Calculated properties

Crystal	Space group	Case	Theory	Remark	Result	measured
BaSrAm2O6	P21/m	-	r2SCAN	-	abs(m_spin) on Am (SOC) 4.40 μB	-
2H-AgNiO₂	P6₃/mmc	(10-11)-oriented surface, outermost layer Ag (out of AgO), subsurface O (out of AgO) and Ni and, on the other side, outermost layer O, subsurface Ag (out of AgO), Ni, O (out of AgO) and O	r2SCAN	-	mean specific surface energy 1.00 J/m^2; mean direction-averaged surface stress (tensile positive) 2.4 N/m	-
HoRh2B2C	I4/mmm	-	r2SCAN	-	partial DOS of Ho 5d states at E_F per eV and Ho atom 0.24; partial DOS of Rh 4d states at E_F per eV and Rh atom 0.52; partial DOS of B 2p states at E_F per eV and B atom 0.14; partial DOS of C 2p states at E_F per eV and C atom 0.28	-
Cu₂C₄N₂H₄IBr	P1	-	rVV10	-	Voigt–Reuss–Hill shear modulus 6.12 GPa; aggregate Young's modulus Y (VRH) 16.53 GPa; maximum phonon frequency at Γ (simulation cell) 3101 cm^-1; mixing enthalpy with respect to P-1 CuC₂NH₂Br and P-1 CuC₂NH₂I 2.977 meV/atom; ν (Hill average) 0.350	-
Na₂ZrSeO₆	R-3	ε_biax = -1% in the (0001) plane	MS1	-	cell volume per atom 11 Å^3/atom	-
ScIn2Al3N6	Cm	neutral Al-on-In antisite (site 2 of 2), 36-atom cell, from the pure elements	r2SCAN	-	formation enthalpy -3.3 eV	-
Ba₂IrO₄ (barium iridium oxide)	P4/mmm	-	r2SCAN	-	magnetic moment 0.0 μB per atom	-
LaPS4	P21/m	-	r2SCAN+rVV10	-	P–S nearest-neighbor distance 2.02 angstrom; La–S nearest-neighbor distance 2.94 angstrom	-
orthorhombic GeSe(001)/cubic BaO(100) heterojunction, lattice match 2	-	-	r2SCAN+rVV10 with HSE06 band edges	-	valence band offset (film relative to the substrate) 1.01 eV; conduction band offset (film relative to the substrate) -0.880 eV	-
Nb₂Ti₂CN	Pm	-	PET-OMat-S (machine-learned potential)	-	formation energy -0.9 eV per atom	-
MnSnWO₆ (manganese tin tungsten oxide)	P-31c	-	HSE06	-	calculated energy gap 2.9 eV	-
Ca3Sn2O7	Cmc21	-	HSE06	-	calculated energy gap 4.5 eV	-
Zr₃Pt₂CuIn₂Sb	Cm	(11-2)-oriented surface	r2SCAN	may be polar	surface formation energy 1.8 J/m^2	-
P63/mmc MoTe2(0001) on Fd-3m CoCr2O4(111)	-	-	r2SCAN+rVV10 with HSE06 band edges	-	valence band offset (film relative to the substrate) 1.17 eV; conduction band offset (film relative to the substrate) -1.48 eV	-
LaPS	Pnma	-	HSE06	-	calculated minimum direct energy gap 1.29 eV; calculated band gap with SOC 0.76 eV; mass per unit volume 4.86 g/cm^3; formation energy with respect to competing phases -66 meV/atom	-
YBiO₄ (yttrium bismuth oxide)	P2₁/c	-	r2SCAN with spin–orbit coupling	The undoped crystal's own electrons and holes change the coefficient by 10 μV/K or more up to 10¹⁸ per cm³ at 900 K, and the second set's often at heavier doping and lower temperature too. Those values hang on the gap, and on giving electrons and holes the same relaxation time. r2SCAN usually makes a gap too narrow. HSE06 gives these bands a gap of 2.29 eV; The holes are so heavy that they may hop rather than move in bands, which the calculation assumes	intrinsic Seebeck coefficient at 900 K -698 μV K⁻¹	-
KBe₂F₅ (potassium beryllium fluoride)	C2	-0.5% strain applied along the [001] axis	PBEsol	-	strain-induced change in total energy 0.056 meV/atom; uniaxial stress σ (positive in tension) -0.109 GPa	-
wurtzite BeO	-	-	r2SCAN	-	orientationally averaged static dielectric constant ε(0) 7.2; average polar phonon energy 136 meV; ⟨ħω_ph⟩ 77 meV	static permittivity 6.9
Y₂CoIrB₂N₂	P-4m2	-	r2SCAN	metallic, and in good metals electrons carry most of the heat	K/G 1.88; compressional wave velocity 6.66 km/s; speed of sound (transverse waves) 3.71 km/s; v_m 4.14 km/s; Debye temperature T_D 538 K; minimum lattice thermal conductivity κ_min 1.5 W/m·K	-
Ca₃Zn₃Cd intermetallic	Imm2	-	SOGGA11	-	DOS within ~0.2 eV of E_F 0.731 states/eV per atom	-
junction between LaLuO₃ and Ba₀.₅Sr₀.₅Zr₀.₇₅Sn₀.₂₅O₃, (001) orientation, at the in-plane lattice constant of Ba₀.₅Sr₀.₅Zr₀.₇₅Sn₀.₂₅O₃	-	-	a dielectric-dependent hybrid with spin–orbit coupling	-	valence band offset (first layer relative to the second layer) 0.836 eV; calculated band gap of the first layer 6.606 eV; calculated band gap of the second layer 5.932 eV	-
film of fcc Au(110) on rhombohedral NaHF₂(01-12)	-	-	r2SCAN+rVV10	-	minimum distance across the interface d_min 2.60 angstrom; potential step due to the interface dipole 0.498 eV	-
Ca₂PtP₂ (calcium platinum phosphide)	C2/m	-	r2SCAN	-	cell volume per atom 21 Å^3/atom	-
ordered Hg₀.₇₅Cd₀.₂₅Te	P-43m	-	Meep, on r2SCAN+rVV10	-	ER of the wire-grid polarizer (WGP) at 365 nm 16.6 dB; TM transmittance of the wire-grid polarizer at 365 nm 70 %	-
Zr₆Pt₇Ga₁₆ intermetallic	Fm-3m	-	r2SCAN	-	per-atom electron population of the occupied Zr(4d) states 3.1; mean energy of the filled zirconium 4d states measured from the Fermi level -2.42 eV; per-atom electron population of the occupied Pt(5d) states 8.9; mean energy of the filled platinum 5d states measured from the Fermi level -4.61 eV; per-atom electron population of the occupied Ga(4s) states 1.1; mean energy of the filled gallium 4s states measured from the Fermi level -7.56 eV	-
sulvanite-type Cu₃NbTe₄	-	electron carriers	r2SCAN with spin–orbit coupling	The undoped crystal's own electrons and holes change the coefficient by 10 μV/K or more up to 10¹⁸ per cm³ at 900 K, and the second set's often at heavier doping and lower temperature too. Those values hang on the gap, and on giving electrons and holes the same relaxation time. r2SCAN usually makes a gap too narrow. HSE06 gives these bands a gap of 1.41 eV	Seebeck coefficient (1e+18 cm⁻³ doping, 600 K) -692 μV K⁻¹; Seebeck coefficient (1e+19 cm⁻³ doping, 600 K) -494 μV K⁻¹; Seebeck coefficient (1e+20 cm⁻³ doping, 600 K) -298 μV K⁻¹; Seebeck coefficient (1e+21 cm⁻³ doping, 600 K) -121 μV K⁻¹	-
LiMgBN₂	I-4m2	-	r2SCANh	-	cell volume per atom 13 Å^3/atom	-
Ca₂GeP₂	Cmc2₁	-	r2SCAN	signs depend on the cell's orientation	r33^el -3.51 pm/V; r51^el -0.65 pm/V; r42^el -0.67 pm/V; r23^el -0.66 pm/V; r13^el -0.56 pm/V	-
Co₂Pd₂Ni₃ intermetallic	Imm2	-	PBEsol	without LO-TO splitting	highest-frequency Γ mode without LO–TO splitting 261 cm^-1	-
NbVZr₂Ti₄As₄	Amm2	-	MACE-MPA-0 (machine-learned potential)	-	formation energy -0.8 eV per atom	-
ordered Hf₀.₂₅Zr₀.₇₅P	P3m1	neutral phosphorus monovacancy (V_P) (site 4 of 4), 32-site supercell	r2SCAN-L	-	DOS within ~0.4 eV of E_F 0.418 states/eV per atom	-
LaCuBr₄ (lanthanum copper bromide)	C2/c	-	r2SCAN+rVV10	-	calculated minimum direct energy gap 2.44 eV	-